Q: What does DFT (r2SCAN) give for Rh2Hf2Y (space group I4/mmm)?
A: The optical reflectivity R at 450 nm is 43 %, the optical reflectivity R at 550 nm is 49 %, the optical reflectivity R at 633 nm is 52 % and the optical reflectivity R at 650 nm is 51 %.

Q: What does DFT (r2SCAN) give for Ru2CaSb2 (space group I4/mmm)?
A: The optical reflectivity R at 450 nm is 37 %, the optical reflectivity R at 550 nm is 44 %, the optical reflectivity R at 633 nm is 47 % and the optical reflectivity R at 650 nm is 47 %.

Q: What does DFT (r2SCAN) give for MoY2C2 (space group P4_2/mnm)?
A: The optical reflectivity R at 450 nm is 42 %, the optical reflectivity R at 550 nm is 40 %, the optical reflectivity R at 633 nm is 48 % and the optical reflectivity R at 650 nm is 48 %.

Q: What does DFT (r2SCAN) give for ZnMgY (space group P-62m)?
A: The optical reflectivity R at 450 nm is 61 %, the optical reflectivity R at 550 nm is 65 %, the optical reflectivity R at 633 nm is 70 % and the optical reflectivity R at 650 nm is 70 %.

Q: What does DFT (r2SCAN) give for GaNi2Tb6 (space group Immm)?
A: The optical reflectivity R at 450 nm is 51 %, the optical reflectivity R at 550 nm is 54 %, the optical reflectivity R at 633 nm is 58 % and the optical reflectivity R at 650 nm is 58 %.

Task: estimate the DFT (r2SCAN) result for In2CuNi3Hf2 (space group P3m1).
Answer: optical reflectivity R at 450 nm 47 %, optical reflectivity R at 550 nm 46 %, optical reflectivity R at 633 nm 40 % and optical reflectivity R at 650 nm 39 %

Q: What does DFT (r2SCAN) give for ZnCu4Pt3 (space group Immm)?
A: The optical reflectivity R at 450 nm is 61 %, the optical reflectivity R at 550 nm is 66 %, the optical reflectivity R at 633 nm is 67 % and the optical reflectivity R at 650 nm is 67 %.

Task: estimate the DFT (r2SCAN) result for Nb3Hf2P2 (space group C2/m).
Answer: optical reflectivity R at 450 nm 51 %, optical reflectivity R at 550 nm 51 %, optical reflectivity R at 633 nm 54 % and optical reflectivity R at 650 nm 53 %

Task: estimate the DFT (r2SCAN) result for Ca2IrGa2 (space group C2/c).
Answer: optical reflectivity R at 450 nm 43 %, optical reflectivity R at 550 nm 47 %, optical reflectivity R at 633 nm 53 % and optical reflectivity R at 650 nm 54 %

Q: What does DFT (r2SCAN) give for MgPt3Zn2 (space group Cmmm)?
A: The optical reflectivity R at 450 nm is 53 %, the optical reflectivity R at 550 nm is 57 %, the optical reflectivity R at 633 nm is 60 % and the optical reflectivity R at 650 nm is 60 %.

Task: estimate the DFT (r2SCAN) result for CuZrHfSc (space group P4mm).
Answer: optical reflectivity R at 450 nm 53 %, optical reflectivity R at 550 nm 50 %, optical reflectivity R at 633 nm 54 % and optical reflectivity R at 650 nm 55 %

Q: What does DFT (r2SCAN) give for Pd3Ni2Ti (space group Cmmm)?
A: The optical reflectivity R at 450 nm is 65 %, the optical reflectivity R at 550 nm is 65 %, the optical reflectivity R at 633 nm is 63 % and the optical reflectivity R at 650 nm is 63 %.

Q: What does DFT (r2SCAN) give for Pt2ZrGa (space group Fm-3m)?
A: The optical reflectivity R at 450 nm is 35 %, the optical reflectivity R at 550 nm is 39 %, the optical reflectivity R at 633 nm is 42 % and the optical reflectivity R at 650 nm is 44 %.

Task: estimate the DFT (r2SCAN) result for Al16Rh7Sc6 (space group Fm-3m).
Answer: optical reflectivity R at 450 nm 43 %, optical reflectivity R at 550 nm 46 %, optical reflectivity R at 633 nm 45 % and optical reflectivity R at 650 nm 47 %

Task: estimate the DFT (r2SCAN) result for ZnIr2Ni (space group Cm).
Answer: optical reflectivity R at 450 nm 60 %, optical reflectivity R at 550 nm 65 %, optical reflectivity R at 633 nm 65 % and optical reflectivity R at 650 nm 65 %

Task: estimate the r²SCAN+rVV10 result for InLa2Te (space group Pmmm).
Answer: optical reflectivity R at 450 nm 31 %, optical reflectivity R at 550 nm 36 %, optical reflectivity R at 633 nm 41 % and optical reflectivity R at 650 nm 41 %